Simulation summary

crystal & space group & functional & remark & result \\
\hline
Rb$_{2}$Ca$_{2}$AsSb & No. 99 & GGA-PBEsol & - & conventional cell volume 221.7 Å³; number of formula units Z 1 \\
PtSSe & No. 187 & PBE+D3(BJ) & - & conventional cell volume (6 atoms) 112.2 Å³; volume per atom 18.70 Å³ \\
Pb$_{4}$CdSe$_{3}$Te$_{2}$ & No. 8 & PET-OMAD-S (machine-learned potential) & - & conventional cell volume 579.2 Å³; number of atoms in the cell 20 \\
Li$_{6}$Co$_{7}$ & No. 175 & r²SCAN & - & conventional cell volume (Z = 1) 161.2 Å³ \\
SrAuAg & P-1 & PET-OMAD-S (machine-learned potential) & - & conventional cell volume 144.0 Å³; number of formula units Z 2 \\
strontium cobalt tungstate & No. 225 & GGA-PBEsol & - & conventional cell volume (40 atoms) 485.9 Å³ \\
In$_{2}$Au$_{4}$SbBi & No. 69 & AM05 & doubtful: it relaxed to a cell whose proportions differ from the given one's by over 8% & conventional cell volume (Z = 4) 738.5 Å³ \\
Sn4AsTe7 & P-3m1 & r²SCAN+rVV10 & - & conventional cell volume (Z = 1) 372.4 Å³; volume per atom 31.03 Å³ \\
K$_{2}$VCl$_{6}$ & No. 58 & r²SCAN+U+rVV10 & - & conventional cell volume (18 atoms) 447.3 Å³ \\
Ba$_{2}$OsInO$_{6}$ & No. 225 & r²SCAN & not the ground state & conventional cell volume (Z = 4) 558.8 Å³; volume per atom 13.97 Å³ \\
Cd$_{2}$SnS$_{3}$ & No. 15 & GGA-PBEsol & - & conventional cell volume (Z = 4) 503.3 Å³ \\
LaZnInGa$_{2}$ & No. 44 & BLYP & - & conventional cell volume (10 atoms) 237.8 Å³ \\
CuIn$_{4}$SbF$_{20}$ & No. 2 & HSE06+D3 & - & conventional cell volume (Z = 2) 764.9 Å³ \\
Na2PtH4 & I4/mmm & r²SCAN & - & conventional cell volume 178.4 Å³; number of atoms in the cell 14 \\
CdZnSe$_{2}$ & No. 156 & GGA-PBEsol & - & conventional cell volume 100.8 Å³; number of formula units Z 1 \\
ordered Rb$_{0.5}$K$_{0.5}$LiS & No. 99 & r²SCAN & - & conventional cell volume 136.0 Å³; number of atoms in the cell 6 \\